* Sc4S3 (Cmmm): isotropic Eliashberg theory in r²SCAN Tc from the isotropic Eliashberg equations using r2SCAN with any SOC correction applied 0.1 K